Computed values

r²SCAN run on Sc3IrGa2AlGe2 in Amm2 finished: incompressibility = 114 GPa
r²SCAN run on Y4GaAsS2 in P2/m finished: incompressibility = 78 GPa
r2SCAN+rVV10 run on AgSn5Te6 in C2/m finished: incompressibility = 49 GPa
r²SCAN run on Li2ZnBr4 in Pnma finished: incompressibility = 21 GPa